HSE predicts that neutral V_Mg in MgIrRhAl (F-43m) (32-site supercell) has a DOS near EF (about ±0.4 eV) of 0.287 states/eV per atom.
r2SCAN+rVV10 with HSE06 band edges predicts that V_S in RbDyS2 (R-3m) (remark: further charges may be stable) has a zero-phonon line for hole capture in charge state +1 of 1.77 eV, a lattice reorganization energy λ (h⁺ capture, initial q = +1) of 0.70 eV, an average phonon energy for hole capture in charge state +1 of 21 meV, a lower bound to the Huang-Rhys S factor for hole capture at a centre in charge state +1 of 33.0, a classical barrier for nonradiative hole capture in charge state +1 of 0.41 eV and a peak emission energy Eem for hole capture at charge +1 (if radiative) of 1.07 eV.
HSE predicts that NdCuMgSe3 (P21/m) (remark: 4f levels left out) has a theoretical energy gap of 1.44 eV.
r²SCAN gives Tb2CuGe4O12 (111) (P-1) (GeO termination above O) (remark: 4f moments left out) a magnetic moment within the atomic spheres of the uppermost Cu atoms of 0.66 μB.
HSE predicts that Ag2Pb3Br8 (C2/m) has a theoretical minimum direct energy gap of 3.50 eV, a theoretical fundamental gap including spin–orbit effects of 2.94 eV and a theoretical Eg^dir (with SOC) of 3.01 eV.
r²SCAN gives Zr3NbC2N2 (R-3m) a plasma energy ħω_p along a of 6.4 eV and a Drude plasma energy ħω_p in the c direction of 5.7 eV.
r²SCAN gives YZr4S8 (R-3m) a real part of the relative permittivity at 633 nm of 5.7 and an imaginary part of the dielectric function at 633 nm of 0.58.
r²SCAN predicts that a HfH2 contact on ZnO (000-1) has a specific interfacial energy of -4.24 J m⁻².